DFT results

Compound, Symmetry, Case, Method, Remark, Result
MgZn₃S₂Se₂, P3m1, "arsenic replacing sulfur (As_S) (site 2 of 4), 1 in 12", r²SCAN, -, cell parameter a 3.961 angstrom; c lattice constant 25.94 angstrom; average bond length at the dopant site (4 nearest neighbors) 2.412 angstrom; lattice volume change on a per-atom basis 0.553 %
Ca₂Rh₅InSi₂, P4/mbm, -, r²SCAN, -, E_form -0.84 eV/atom
SrAl₂Sb₂, R3̄m, -, r²SCAN+rVV10, -, atomic volume 29.8 Å³ per atom
Sr₂MgPaS₅, Cmc2₁, -, r²SCAN, -, maximum spin moment within an atomic sphere 0.92 Bohr magnetons
cubic YSe (100) contact on tetragonal Ba₃In₂O₆ (001), -, -, r²SCAN+rVV10 with HSE06 band edges, this method failed a lab check: a barrier's change between two metals on one substrate, n-type barrier height -0.64 eV; p-type barrier height 2.76 eV
Co₅Si, C2/m, -, r²SCAN, -, G 102 GPa; E-modulus 264 GPa; Poisson's ratio ν 0.29; mass per unit volume 8.27 g/cm³; bulk modulus 214 GPa; elastic anisotropy (universal index) 1.6
monoclinic NdNbO₄ (221̄) on a trigonal ZrSe₂ (0001) substrate, -, -, r²SCAN+rVV10 with HSE06 band edges, 4f levels left out, valence band step from the substrate to the film -2.51 eV; conduction band step from the substrate to the film 1.83 eV
germanium phosphide (GeP), R3̄m, at 600 K, r²SCAN+rVV10, -, median MFP of heat-carrying phonons 69 nm; κ-weighted median phonon speed 2.8 km/s; median phonon scattering time for heat-carrying modes 23 ps
Mo₂SeS₃, P3m1, -, r²SCAN, -, average ion-clamped dielectric constant 12.10; mean static relative permittivity εs 12.3; mean polar optical phonon energy 38 meV; ⟨ħω_ph⟩ 34 meV
Sr₂TiO(PO₄)₂, Cc, "antisite titanium on the strontium sublattice (Ti_Sr), site 4a at 0 0.38 0.5", r²SCAN with HSE06 band edges, further charges may be stable, charge-state transition level (+1/+2) referenced to the VBM 2.61 eV; charge-state transition level (+1/+2) under the CBM 1.93 eV; charge-state transition level (0/+1) referenced to the VBM 3.69 eV
cubic magnesium peroxide, -, "-1.5% biaxial strain in the (001) plane, other dimensions held", GGA-PBEsol, -, lowest zone-centre optic mode frequency (negative when imaginary) 215.5 cm^-1; average ε∞ 3.023; isotropically averaged refractive index n(λ → ∞) 1.739
(100)-oriented TaNb₂Ge₂ surface, P4/mbm, 10.2 Å film, PBEsol+DMFT, -, largest screened d-shell local moment in the paramagnetic phase 0.126 Bohr magnetons; largest instantaneous d-shell moment m_inst 1.768 Bohr magnetons; ratio of the quasiparticle effective mass to the band mass 1.066
C8H8N2O2, P-1, -, r²SCAN+rVV10 shifted to the HSE06 gap, -, "589 nm refractive index along an indicatrix axis inclined at 23° to b 1.55; n(589 nm) at 39° from the a axis 2.03; n (λ = 589 nm, E at 44° to c) 2.10"
MgMn₅O₈, I4̄m2, at 300 K, r²SCAN+U, -, 3rd-order/2nd-order force ratio in percent for thermal displacements with classical statistics 16; 100 × τ_4ph⁻¹/τ_total⁻¹ for heat-carrying modes 5; Wigner coherence term as a percentage of total κL 4
φ-AgIn₂, I4/mcm, "cobalt replacing indium (Co_In), 1 in 16", GGA-PBEsol, -, density of electronic states g(E) within roughly 0.4 eV on either side of the Fermi level 0.462 states/eV per atom
SrTa₂S₅O, Cm, +2% uniaxial strain along [001], r²SCAN, -, first-shell S bond distance (max.) 2.504 angstrom; mean ε_trans -0.418 %
amorphous In-Si-O (cation ratio In:Si = 76:24), -, -, r²SCAN, a learned potential made the glass, static k value 13.261
BaSrCaIn₆O₁₂, P6̄, -, r²SCAN, -, bulk modulus 147 GPa
Sr₂Pd₆InGe, C2/m, -, r²SCAN, -, electric field gradient (EFG) Vzz at strontium nuclei 1.10 ×10²¹ V/m²; Sr-site field-gradient asymmetry parameter 0.13; Sr NQCC (absolute value) 8.09 MHz; position of the highest-frequency peak in the strontium NQR spectrum 1.35 MHz; electric field gradient (EFG) Vzz at indium nuclei -25.2 ×10²¹ V/m²; In-site field-gradient asymmetry parameter 0.07
(100)-oriented Be₂TeSe surface, P4̄m2, "outermost layer BeSe, subsurface BeTe, from the bulk band edges", r²SCAN, -, valence band maximum below the vacuum level 5.46 eV
ZnGaON, Pca21, -, HSE, -, high-frequency dielectric constant 4.44; n 2.11; birefringence δ 0.057; optical reflectivity at photon energies below Eg 0.127; electronic part of the polarisability (αel) 5.91 Å³ per formula unit
hexagonal lithium zinc antimonide, -, -, r²SCAN, -, average vibrational frequency of the lithium atoms 205 cm^-1; average vibrational frequency of the zinc atoms 133 cm^-1; average vibrational frequency of the antimony atoms 115 cm^-1
SrSnN, P4/nmm, -, r²SCAN, -, bare Drude plasma energy 5.08 eV; minimum unscreened ħω_p over polarizations 1.43 eV; lowest bulk plasmon energy 11.99 eV; total solar absorptance of an opaque surface 43 %; width of the hyperbolic frequency range 1.78 eV
TaV₄Fe₅, P4/mmm, -, r²SCAN, -, ε2 at 3 eV excluding the intraband (Drude) term 23; ε2 at 5 eV excluding the intraband (Drude) term 9.9